Calculations on RbSeO2F in P2_1/m (biaxial ε∥ = +1.6%, (001) plane) with HSE06+BSE yield an Eb (lowest direct exciton) of 2.788 eV and an energy of the first bright exciton of 2.491 eV.
Calculations on GaAgSr in C2/m with r²SCAN yield a ΔEf of -0.40 eV/atom.